DFT results

Ru4IrGa5 (space group #123) by r²SCAN → conventional cell volume (10 atoms) 135.3 Å³, volume per atom 13.53 Å³
BaAg2Se2 (space group #62) by r²SCAN+rVV10 → conventional cell volume 509.2 Å³, number of formula units Z 4, volume per atom 25.46 Å³
SrH2Te2O8 (space group #15) by r²SCAN → conventional cell volume (52 atoms) 706.2 Å³
Y4Cu3AgSe8 (space group #156) by MACE-MPA-0 (machine-learned potential) → conventional cell volume (Z = 1) 391.8 Å³